Calculated properties

Within LDA, Rb₂NaP in P6₃/mmc is found to have a cell volume (8 atoms) of 246.8 Å³. MgMnPt₂ in Pmmm was studied in SevenNet-0 (machine-learned potential), where its volume of the conventional unit cell equals 63.22 Å³ and its number of formula units Z equals 1.